Computed values

With r2SCAN+rVV10, we obtain for Ba<sub>3</sub>PdO<sub>4</sub> in I4/mmm a conventional cell volume of 285.3 Å³, a number of atoms in the cell of 16 and a volume per atom of 17.83 Å³. Calculations on IrAuCd4Al2 in R3m with DFT (PBE) yield a conventional cell volume (hexagonal axes, 24 atoms) of 488.5 Å³. Calculations on GeSbAsSe<sub>5</sub> in P2<sub>1</sub> with r2SCAN+rVV10 yield a conventional cell volume of 856.6 Å³ and a number of formula units Z of 4. Calculations on CaYSeS in R3m with DFT (r2SCAN) yield a conventional cell volume (hexagonal axes) of 279.2 Å³, a number of atoms in the cell of 12 and a volume per atom of 23.27 Å³. Calculations on SnTi<sub>2</sub>Te<sub>6</sub> in C2/m with rVV10 yield a conventional cell volume (18 atoms) of 553.7 Å³. With r2SCAN+rVV10, we obtain for VSnS<sub>2</sub>Se<sub>2</sub> in P-3m1 a conventional cell volume of 132.0 Å³ and a number of atoms in the cell of 6. Calculations on Ta<sub>8</sub>Re in I4/mmm with DFT (r2SCAN) yield a conventional cell volume (18 atoms) of 317.4 Å³. With r2SCAN+D3(BJ), we obtain for Mg<sub>2</sub>SiGeSe<sub>6</sub> in R3 a conventional cell volume (hexagonal axes) of 644.2 Å³ and a number of formula units Z of 3. With DFT (r2SCAN), we obtain for SrCdO2 in R-3m, No. 166 a conventional cell volume (hexagonal axes) of 178.2 Å³, a number of formula units Z of 3 and a volume per atom of 14.85 Å³. Calculations on La<sub>2</sub>ZnPtO<sub>6</sub> in R-3 with PET-OMat-S (machine-learned potential) yield a conventional cell volume (hexagonal axes) of 385.5 Å³ and a number of atoms in the cell of 30. Calculations on NbV<sub>2</sub>In<sub>3</sub> in C2/m with PET-OMAD-S (machine-learned potential) yield a conventional cell volume (12 atoms) of 210.1 Å³ and a volume per atom of 17.51 Å³. Calculations on fcc Pb with AM05 yield a conventional cell volume (4 atoms) of 124.2 Å³. With SevenNet-0 (machine-learned potential), we obtain for TaW<sub>3</sub>C<sub>2</sub> in P6<sub>3</sub>/mmc a conventional cell volume (12 atoms) of 154.0 Å³ and a volume per atom of 12.84 Å³. Calculations on NiSn in P6/mmm with DFT (PBEsol) yield a conventional cell volume (Z = 3) of 100.9 Å³ and a volume per atom of 16.81 Å³. With r2SCAN+rVV10, we obtain for Ni<sub>2</sub>Sb<sub>2</sub>Te<sub>5</sub> in P3 a conventional cell volume of 1218 Å³ and a number of atoms in the cell of 45. With HSEsol, we obtain for Ca<sub>3</sub>AgGa<sub>2</sub> in P4/mmm a conventional cell volume of 145.4 Å³ and a number of atoms in the cell of 6.